Calculated properties

formula  symmetry  system  functional  remark  result
Co3Fe(PO4)4  No. 6  -  r²SCAN+U and HSE06  signs depend on the cell's orientation  piezoelectric strain coefficient d11 1.2 pC/N; piezoelectric strain coefficient d12 0.0 pC/N; piezoelectric strain coefficient d13 -0.3 pC/N; piezoelectric strain coefficient d15 1.6 pC/N; piezoelectric strain coefficient d24 -1.8 pC/N; piezoelectric strain coefficient d26 -1.3 pC/N
SrBi(BO3)2  No. 15  -  r2SCAN  -  D(EF) 0.28 per eV per atom
ZrTa3Si4Te4  No. 107  +1.2% biaxial strain in the (001) plane  r²SCAN+D3(BJ)-ATM+SOC  -  density of states within about 0.4 eV of the Fermi energy 0.354 states/eV per atom; elastic strain energy 4.313 meV per atom; average in-plane normal stress (+ tensile, − compressive) 2.544 GPa
BeSiN2(100) covered by Ag3Sn(001)  -  -  r²SCAN+rVV10 with HSE06 band edges  this method failed a lab check: a barrier's change between two metals on one substrate  barrier height ΦBn 3.53 eV; barrier height ΦBp 2.97 eV
L10 CrPt  No. 123  -  r2SCAN  -  reflection dip wavelength λ_dip 640 nm; dip reflectance 48 %
Ta2WTe6  No. 12  -  r²SCAN+rVV10  -  product of resistivity and electron mean free path along the least favourable axis 113 ×10⁻¹⁶ Ω m²
Gd3ZnAlS7  No. 173  at 600 K  r2SCAN  -  50% thermal conductivity accumulation frequency 36 cm-1; 90% thermal conductivity accumulation frequency 92 cm-1
Tb4Co3Ga16  No. 123  -  r2SCAN  -  partial DOS of Tb 5d states at EF per eV and Tb atom 0.18; partial DOS of Co 3d states at EF per eV and Co atom 0.31; partial DOS of Ga 4s states at EF per eV and Ga atom 0.019; partial DOS of Ga 4p states at EF per eV and Ga atom 0.11
Pr2Ta2O7Cl2  No. 12  -  r2SCAN  -  volume per atom 14.9 Å³/atom
LuBr3  No. 12  -  r²SCAN+rVV10  -  average net Bader charge per Lu atom 2.04 e; average net Bader charge per Br atom -0.68 e
W4Zn3  R-3m  -  r2SCAN  -  theoretical density 14.57 g/cc; ΔE vs. competing phases 238 meV per atom; atomisation energy per atom 4.95 eV atom⁻¹; density of states at the Fermi energy 0.17 per eV per atom
KZnB3O6  No. 2  p-type conduction  r²SCAN + SOC  -  thermoelectric power (TEP) at 600 K with doping of 1e+18 per cubic centimetre 792 μV/K; thermoelectric power (TEP) at 600 K with doping of 1e+19 per cubic centimetre 594 μV/K; thermoelectric power (TEP) at 600 K with doping of 1e+20 per cubic centimetre 395 μV/K; thermoelectric power (TEP) at 600 K with doping of 1e+21 per cubic centimetre 198 μV/K
PbZrO4  I41md  electrons  HSE06 + SOC  -  thermoelectric power (TEP) at 600 K with doping of 1e+18 per cubic centimetre -431 μV/K; thermoelectric power (TEP) at 600 K with doping of 1e+19 per cubic centimetre -238 μV/K; thermoelectric power (TEP) at 600 K with doping of 1e+20 per cubic centimetre -85 μV/K
LaTiS3  No. 62  -  r2SCAN  -  energy above the convex hull 15 meV per atom; atomisation energy per atom 5.56 eV atom⁻¹; theoretical density 4.62 g/cc
LaMnTeO6  No. 15  -  r²SCAN+U shifted to the HSE06 gap  -  static refractive index n(0) 1.93; clamped-ion dielectric permittivity ε(∞) 3.74; refractive index at a wavelength of 589 nm 1.98; Δn (long-wavelength limit) 0.135; refractive-index anisotropy at 589 nm 0.155; Abbe number 25
KCd(CO3)F  No. 188  p-type conduction  r²SCAN + SOC  The holes are so heavy that they may hop rather than move in bands, which the calculation assumes  max. power factor/τ (T = 300 K) 23 ×10¹⁰ W/(m K² s); max. power factor/τ (T = 600 K) 21 ×10¹⁰ W/(m K² s); max. power factor/τ (T = 900 K) 18 ×10¹⁰ W/(m K² s)
monoclinic HfO2  -  nitrogen at the oxygen position neighboring sulfur at the oxygen position (N(O)–S(O))  PBE0  the host may rearrange around N_O–S_O(+3); a level of N_O–S_O may be missing  (+/3+) level relative to the valence band maximum 2.17 eV
NbNiSe3  P21/m  -  r²SCAN+rVV10  -  C11 120 GPa; C12 39.1 GPa; C13 -0.4 GPa; C22 127 GPa; C23 13.8 GPa; C33 43.3 GPa
AgCd2InS4  No. 121  electron carriers  HSE06 + SOC  -  thermoelectric power (TEP) at 300 K with doping of 1e+18 per cubic centimetre -268 μV/K; thermoelectric power (TEP) at 300 K with doping of 1e+19 per cubic centimetre -104 μV/K; thermoelectric power (TEP) at 300 K with doping of 1e+20 per cubic centimetre -28 μV/K
hexagonal ZnS(0001)A [4H polytype] covered by ZrTe(11-20)  -  -  r²SCAN+rVV10 with HSE06 band edges  this method failed a lab check: a barrier's change between two metals on one substrate  barrier height ΦBn 1.54 eV; barrier height ΦBp 1.90 eV
WNi2Au  P4/mmm  -  r2SCAN  -  phonon resistivity ρph perpendicular to c at T = 300 K 8.860 μΩ·cm; ρc (phonon-limited, 300 K) 10.18 μΩ·cm; λep 0.278; electron MFP at 300 K 11.50 nm
C16H14F6N4O6S2Te2  No. 2  -  r²SCAN+rVV10  -  electric field gradient Vzz at Te -79.1 ×10²¹ V/m²; EFG asymmetry parameter η at the Te site 0.85; electric field gradient Vzz at S 2.58 ×10²¹ V/m²; EFG asymmetry parameter η at the S site 0.51; magnitude of the S quadrupole coupling constant 4.32 MHz; highest ν_NQR(S) 2.25 MHz
Heusler Co2FeSi  -  neutral cobalt-site vacancy (V(Co)), Co-rich  r2SCAN  -  formation energy E_f 1.11 eV
La2GaN3  C2/c  C on N's site, site 4e at 0 0.99 0.25, in equilibrium with the phases into which the crystal would decompose  r²SCAN with HSE06 band edges  -  E_form (EF at midgap) 2.12 eV